Calculated properties

monoclinic Fe1 O6 Pd1 Te1 in #5; r2SCAN+U; zz component of the Fe electric-field-gradient tensor in its principal axis system: 19.6 ×10²¹ V/m²; asymmetry parameter of the electric field gradient at Fe: 0.03; zz component of the Te electric-field-gradient tensor in its principal axis system: 5.39 ×10²¹ V/m²; asymmetry parameter of the electric field gradient at Te: 0.09
tetragonal Co1 Ga1 Ru1 Zn1 in #119; r2SCAN; average QTAIM atomic volume of Co: 11.8 Å^3; average QTAIM atomic volume of Ru: 17.0 Å^3; average QTAIM atomic volume of Zn: 11.1 Å^3; average QTAIM atomic volume of Ga: 12.1 Å^3
monoclinic Ag2 S1 Se1 Te2 Y2 in #8; PBEsol; volume: 25 A^3/atom
S1 Si1, neutral antisite S on the Si sublattice (SSi) in a sheet, 48-atom cell; HSE06 (remark: doubtful); vacuum work function: 6.1 eV
monoclinic At1 Ba2 H1 O1 in #12; r2SCAN+rVV10; electron effective mass: 1.30 m_0
tetragonal Ag1 Sc1 Y1 in #107; r2SCAN; reflectivity for light of wavelength 450 nm: 54 %; reflectivity for light of wavelength 550 nm: 55 %; reflectivity for light of wavelength 633 nm: 50 %; reflectivity for light of wavelength 650 nm: 49 %
rhombohedral B2 O6 Pb3 in #148; HSE06; calculated direct gap Eg^dir: 3.66 eV
monoclinic Ac2 Au1 O1 P2 in #12; r2SCAN shifted to the HSE06 gap; calculated offset of the absorption onset above the band gap: 0.56 eV; direct optical absorption onset E_onset at 10 μm⁻¹: 1.77 eV; direct absorption coefficient at 589 nm: 21 per μm; maximum theoretical PV efficiency for a 0.5-micrometer-thick absorber (direct absorption only): 6.1 %
trigonal Cd1 Mg1 S6 Zn4 in #156; PBEsol; lowest zone-center optical phonon frequency (negative if imaginary): 32.06 cm-1; mean clamped-ion dielectric constant: 5.744; lattice thermal conductivity at 300 K, averaged over x, y and z: 10.55 W m⁻¹ K⁻¹; basal-plane (⊥ c) lattice thermal conductivity at T = 300 K: 12.55 W m⁻¹ K⁻¹; mean phonon thermal conductivity κph at 300 K, excluding phonon-isotope scattering: 11.06 W m⁻¹ K⁻¹; static refractive index n(0) averaged over directions: 2.397
SmMgIn in P-62m; HSE06; thermopower of the undoped material at 300 K assuming DOS-proportional scattering: 8 μV/K; thermopower of the undoped material at 600 K assuming DOS-proportional scattering: 11 μV/K; thermopower of the undoped material at 900 K assuming DOS-proportional scattering: 11 μV/K
rhombohedral K1 Mg4 Sb3 in #166; HSE06; calculated Eg^dir: 1.354 eV; hole effective mass (harmonic mean over directions): 0.293 m_0
orthorhombic C1 V2(121) slab in #60; r2SCAN; vacuum work function: 4.6 eV
InGaSb2 in Pmc21, (110) surface, 15.4 Å film; HSE06; CBM depth below vacuum: 3.8 eV
amorphous Co0.53Fe0.27Hf0.14Si0.06; r2SCAN (remark: a learned potential made the glass); harmonic specific heat at 500 K: 0.331 kJ/(kg K); harmonic specific heat at 600 K: 0.334 kJ/(kg K)
monoclinic H1 Na1 S1 in #11, electron transport; HSE06+SOC; Seebeck coefficient (1e+18 cm⁻³ doping, 600 K): -453 μV/K; Seebeck coefficient (1e+19 cm⁻³ doping, 600 K): -259 μV/K; Seebeck coefficient (1e+20 cm⁻³ doping, 600 K): -99 μV/K
tetragonal Cu2 F6 K1 Tl1 in #97; r2SCAN+U; n(Cu 3d) per atom summed over filled states: 9.1; copper 3d band centre (filled states only, valence band top at zero): -3.49 eV; n(F 2p) per atom summed over filled states: 5.7; fluorine 2p band centre (filled states only, valence band top at zero): -3.38 eV
monoclinic N3 Sc1 W1 in #11, at 600 K; r2SCAN; median MFP of heat-carrying phonons: 16 nm; median heat-carrier speed: 3.0 km/s; median lifetime of heat-carrying phonons: 5.5 ps
cubic Li1 Rh1 Sn1 Zr1 in #216; r2SCAN (remark: doubtful); hole effective mass (harmonic mean over directions): 0.906 m_0
monoclinic Pd6 Ru1 Ta2 in #12; r2SCAN; zz component of the Ta electric-field-gradient tensor in its principal axis system: 2.76 ×10²¹ V/m²; asymmetry parameter of the electric field gradient at Ta: 0.63; Ta quadrupolar coupling constant CQ (absolute value): 212 MHz; highest-frequency Ta NQR line: 43.5 MHz; zz component of the Ru electric-field-gradient tensor in its principal axis system: -7.90 ×10²¹ V/m²; asymmetry parameter of the electric field gradient at Ru: 0.16
TiMoIr3Co3 in P-4m2; PBEsol; E_f: -0.4 eV per atom
Fr2TlF5 in P4/mmm; r2SCAN+SOC; valence-band spin splitting: 0.00 meV; valence-band linear Rashba/Dresselhaus spin-splitting coefficient: 0.00 eV Å; spin splitting of the conduction band: 0.00 meV; spin-splitting parameter α of the conduction band: 0.00 eV Å
orthorhombic Cu6 In6 Y1 in #71; r2SCAN; magnetization M: 0.0 μ_B/atom
Cmcm Y3Ge4(001)/Pnma Sr2Sn(001); r2SCAN+rVV10 (remark: this method failed a lab check: work of separation); separation work: 1.28 J m-2
Ti5Co4Al in P4/mmm; mBEEF (remark: doubtful: it includes the strain energy of another functional's geometry); E_f: -0.5 eV per atom
trigonal As4 Cu2 Mg2 Sr3 in #164, interstitial H (H(i)), in the growth that favours it most; r2SCAN with HSE06 band edges; energy of formation for net charge +1 with the electron chemical potential at the VBM: 1.52 eV; energy of formation for net charge 0 with the electron chemical potential at the VBM: 1.21 eV; energy of formation for net charge -1 with the electron chemical potential at the VBM: 1.22 eV
trigonal Ca1 O6 Te1 Zr1(0001) slab in #163, top layer a half layer of Ca, then 3 O, from the bulk band edges; HSE06; CBM depth below vacuum: 2.1 eV
La2RuPdC in P4/mmm; r2SCAN; La 5d projected DOS at the Fermi level (states/eV per La atom): 0.46; La 4f projected DOS at the Fermi level (states/eV per La atom): 0.052; Ru 4d projected DOS at the Fermi level (states/eV per Ru atom): 0.68; Pd 4d projected DOS at the Fermi level (states/eV per Pd atom): 0.18; C 2p projected DOS at the Fermi level (states/eV per C atom): 0.29
Ag2GeS3 in Imm2; HSE06+SOC; thermopower of the undoped material at 600 K assuming DOS-proportional scattering: -662 μV/K; thermopower of the undoped material at 900 K assuming DOS-proportional scattering: -440 μV/K
Im-3m W(110)/P-43m Cu3NbSe4(100); r2SCAN+rVV10 (remark: this method failed a lab check: work of separation); separation work: 2.01 J m-2
monoclinic Al1 In1 S3 in #12; r2SCAN+rVV10; volume: 23 A^3/atom
Sr3P2S8 in P-3m1; r2SCAN; ⟨q_Bader⟩(Sr): 1.61 e; ⟨q_Bader⟩(P): 1.82 e; ⟨q_Bader⟩(S): -1.06 e
GdReH9 in P63/mmc; HSE06; calculated direct gap Eg^dir: 0.73 eV